Calculated properties

compound, space group, method, remark, result, experimental value
ordered Zn₀.₇₅Hg₀.₂₅S₀.₂₅Se₀.₅Te₀.₂₅, Pmm2, r²SCAN, -, density ρ 5.965 g/cm3; ⟨dNN⟩ 2.441 Å; lattice parameter along the a axis 4.133 Å; unit-cell edge length b 8.212 Å; c-axis length 5.860 Å; average distance between Hg and its 4 nearest neighbours 2.626 Å, -
ScV5Ge5, C2/m, r²SCAN, -, density ρ 6.73 g/cm3; energy above the convex hull of competing phases 18 meV per atom; E_coh per atom 4.73 eV atom⁻¹; total density of states (TDOS) at EF 0.54 per eV per atom, -
Cd2AuGaSe2S2, Cm, r2SCAN+rVV10, -, density ρ 6.17 g/cm3; energy above the convex hull of competing phases 146 meV per atom; E_coh per atom 3.14 eV atom⁻¹, -
a-(ZrO₂)₀.₆₄₃(Y₂O₃)₀.₁₉(HfO₂)₀.₁₆₇, -, r2SCAN+rVV10, a learned potential made the glass, density ρ 6.022 g/cm3; modulus of elasticity 135.452 GPa; mean cation coordination number 6.533; bond length averaged over all bonds 2.190 Å; energy of formation ΔEf -3.742 eV atom⁻¹, -
HfTa3WB5O20, I41md, HSE, -, density ρ 8.02 g/cm3; energy above the convex hull of competing phases 31 meV per atom, -
ZnLuSbO, P4/nmm, r²SCAN, -, density ρ 8.295 g/cm3; ⟨dNN⟩ 2.469 Å; lattice parameter along the a axis 4.016 Å; c-axis length 9.384 Å; mean Lu-site bond distance (CN = 4) 2.243 Å, -
TiVCo2P2, P-4m2, r²SCAN, -, density ρ 5.938 g/cm3; ⟨dNN⟩ 2.328 Å; lattice parameter along the a axis 3.802 Å; c-axis length 5.390 Å; mean P-site bond distance (CN = 4) 2.330 Å, -
Ni₁₀V₃Si, C2/m, r2SCANh, -, density ρ 8.41 g/cm3; energy above the convex hull of competing phases 45 meV per atom, -
a-Ge₁₇Sb₈Te₇₅ (at.%), -, r2SCAN+rVV10, a learned potential made the glass, density ρ 5.619 g/cm3; modulus of elasticity 20.540 GPa; mean coordination number ⟨r⟩ 2.533; bond length averaged over all bonds 2.762 Å; energy of formation ΔEf 0.060 eV atom⁻¹, -
ZrSi₄C₅, P3m1, r²SCAN, -, density ρ 3.819 g/cm3; ⟨dNN⟩ 1.919 Å; lattice parameter along the a axis 3.159 Å; c-axis length 13.27 Å; mean Zr-site bond distance (CN = 4) 2.128 Å, -
Ir₄Sc₁₁, Fm-3m, r²SCAN, -, density ρ 7.05 g/cm3; energy above the convex hull of competing phases -47 meV per atom; E_coh per atom 5.60 eV atom⁻¹; total density of states (TDOS) at EF 0.85 per eV per atom, -
RbFe₂Se₂, I4/mmm, GGA-PBEsol, -, density ρ 5.675 g/cm3; ⟨dNN⟩ 2.638 Å; lattice parameter along the a axis 3.710 Å; c-axis length 15.10 Å; average distance between Rb and its 20 nearest neighbours 3.790 Å, -
Ta₂TiSbTe₆, Fmm2, r2SCAN+rVV10, -, density ρ 9.04 g/cm3; energy above the convex hull of competing phases 35 meV per atom; E_coh per atom 4.41 eV atom⁻¹, -
Hf₃Se, Cmcm, r²SCAN, -, density ρ 12.76 g/cm3; energy above the convex hull of competing phases 64 meV per atom; E_coh per atom 6.04 eV atom⁻¹; total density of states (TDOS) at EF 0.547 per eV per atom, -
NiAs-type CoSb, P6₃/mmc, r²SCAN, -, density ρ 8.96 g/cm3; energy above the convex hull of competing phases 70 meV per atom; total density of states (TDOS) at EF 0.49 per eV per atom, "density = 8.8 g/cm³ (hexagonal, 298 K)"
WTaNaN₄, Pnma, r2SCAN+rVV10, -, density ρ 8.29 g/cm3; energy above the convex hull of competing phases 5 meV per atom; E_coh per atom 6.18 eV atom⁻¹, -